Simulation summary

- tetragonal BaSrPdO4 [I4mm]: r²SCAN density of states at the Fermi energy 0.26 per eV per atom